DFT results

crystal	space group	theory	result
orthorhombic PtSi	-	PBE	unit cell volume (Z = 4) 123.7 Å³
Te2MoO9	P-3m1	PBE	unit cell volume (12 atoms) 166.1 Å³; volume per atom 13.84 Å³
VOBr	R-3m	r2SCAN+U	unit cell volume (hexagonal axes) 300.4 Å³; number of formula units Z 6
C2HgN2Se2	P2_1/c	optB88-vdW	unit cell volume (Z = 2) 301.6 Å³
Ag17In9	Cm	r2SCAN	unit cell volume 1985 Å³; number of atoms in the cell 104; volume per atom 19.09 Å³
ScInN2	R-3m	PET-OMat-S (machine-learned potential)	unit cell volume (hexagonal axes) 294.5 Å³; number of atoms in the cell 24
La4RuRh	C2/c	r2SCAN	unit cell volume 746.2 Å³; number of atoms in the cell 24; volume per atom 31.09 Å³
TaReSi	Ima2	r2SCAN	unit cell volume (Z = 12) 537.1 Å³; volume per atom 14.92 Å³